Simulation summary

TiO2(B), gallium-on-titanium substitution, Wyck. 4i, x/a = 0.19, y/b = 0, z/c = 0.78 by r²SCAN with HSE06 band edges (remark: further charges may be stable) -> emission width at 300 K (electron capture at charge 0) 0.73 eV